Formula & Symmetry & Functional & Remark & Result \\
\hline
HfSnTe4 & I-4 & DFT-PBEsol & - & volume of the unit cell (Z = 2) 433.0 Å³ \\
rocksalt cadmium selenide & - & DFT-PBE & - & cell volume (8 atoms) 189.4 Å³ \\
Sr$_3$ZrSe$_5$ & C2/m & r²SCAN+rVV10 & - & cell volume V 4532 Å³; number of atoms in the cell 144 \\
Mg7Ga & P-6m2 & DFT-r2SCAN & - & cell volume V 171.3 Å³; number of formula units Z 1; volume per atom 21.41 Å³ \\
Na$_2$Sb$_2$TeSe$_3$ & P1 & DFT-r2SCAN & - & unit-cell volume (8 atoms) 231.7 Å³ \\
Y$_6$Rh$_5$Cu & Cmmm & DFT-r2SCAN & - & volume of the unit cell (Z = 2) 482.4 Å³ \\
Zn$_2$In$_3$Sn$_2$N$_7$ & P3 & r²SCAN+rVV10 & - & unit cell volume 400.7 Å³; number of formula units Z 2; volume per atom 14.31 Å³ \\
NiPtF6 & R-3 & DFT-r2SCAN & - & unit-cell volume (hexagonal axes) 285.4 Å³; number of formula units Z 3 \\
V2Ni3Pd3 & Fmmm & r²SCAN+rVV10 & - & conventional cell volume 408.3 Å³; number of atoms in the cell 32 \\
cubic CsPbCl3 & Pm-3m & DFT-PBE & - & cell volume V 188.0 Å³; number of atoms in the cell 5 \\
ordered AsSe$_{0.5}$S$_{0.5}$ & P1 & rev-vdW-DF2 & - & volume of the conventional unit cell (12 atoms) 289.1 Å³ \\
CsLaTe$_2$ & R$\bar{3}$m & DFT-r2SCAN & - & unit cell volume (hexagonal axes) 527.0 Å³; number of formula units Z 3 \\
BaCrC & P4/nmm & r²SCAN+rVV10 & - & conventional cell volume (Z = 2) 133.0 Å³ \\
Ti$_3$Ni$_3$GeSi$_2$ & P$\bar{6}$ & PW91 & - & unit cell volume (9 atoms) 122.2 Å³ \\
HfAuGa & P$\bar{6}$m2 & DFT-HSE06 & doubtful: it relaxed to a cell whose proportions differ from the given one's by over 8% & volume of the conventional unit cell (Z = 2) 109.3 Å³ \\
TlSrZnBr$_5$ & C2/c & r²SCAN+rVV10 & - & volume of the unit cell (32 atoms) 1121 Å³ \\
calcium cyanamide & R$\bar{3}$m & DFT-r2SCAN & - & volume of the conventional unit cell (hexagonal axes, Z = 3) 174.7 Å³; volume per atom 14.56 Å³ \\
Hf$_2$ZrIn$_2$N$_2$ & R$\bar{3}$m & DFT-r2SCAN & - & unit cell volume (hexagonal axes, 21 atoms) 348.0 Å³ \\
YPt$_2$Ge$_2$ & P4/nmm & DFT-HSE06 & - & cell volume 183.6 Å³; number of atoms in the cell 10 \\
Li$_2$PdCl$_4$ & C2/m & DFT-r2SCAN & - & volume of the conventional unit cell 285.3 Å³; number of atoms in the cell 14 \\
SrMg$_2$PtGa & I4mm & DFT-PBEsol & - & unit cell volume (10 atoms) 225.4 Å³ \\
Co$_2$Pt$_2$Ni$_3$ & R3m & SevenNet-l3i5 (machine-learned potential) & - & unit-cell volume (hexagonal axes, 21 atoms) 266.5 Å³ \\
Zn$_5$S$_3$SeTe & Imm2 & Stillinger-Weber (force field) & - & unit cell volume (20 atoms) 446.9 Å³ \\
MgAl$_2$SiO$_6$ & P$\bar{3}$m1 & PBE+D3(BJ) & - & cell volume 101.6 Å³; number of atoms in the cell 10 \\